DFT results

compound & space group & method & result \\
\hline
Hf$_2$GaC & P6$_3$/mmc, #194 & r²SCAN+SOC & average volume per atom 16.1 A^3/atom \\
Mg$_5$Bi$_2$Sb$_8$ & I4$_1$22, #98 & r²SCAN+rVV10 & E$_{form}$ -0.21 eV atom⁻¹ \\